Nb12AuSn3 (Pmmm) | r²SCAN | DOS(EF) 1.27 per eV per atom
CuAu5Si (P4/mmm, #123) | r²SCAN | DOS(EF) 0.33 per eV per atom
SrMgAu10 (Pmmm, #47) | r²SCAN | DOS(EF) 0.27 per eV per atom
YAgAu2 (Pmmn, #59) | r²SCAN | DOS(EF) 0.40 per eV per atom
K2NpIr3O12 (R-3m, #166) | r²SCAN | DOS(EF) 0.23 per eV per atom
V6GeSb (Pm-3) | r²SCAN | DOS(EF) 1.00 per eV per atom
ordered Mg2In2.5Al0.5 (P4/mmm, #123) | r²SCAN | DOS(EF) 0.38 per eV per atom
NaAg4Br6 (Amm2, #38) | r2SCAN+rVV10 | DOS(EF) 0.43 per eV per atom
Hf2RhGa2 (P4/mbm, #127) | r²SCAN | DOS(EF) 0.42 per eV per atom
VMoP (Pnma, #62) | r²SCAN | DOS(EF) 0.82 per eV per atom
Mg3CoPd2Sn3 (P-62m, #189) | r²SCAN | DOS(EF) 0.32 per eV per atom
CaAu4ZnAl2 (R-3m) | r²SCAN | DOS(EF) 0.30 per eV per atom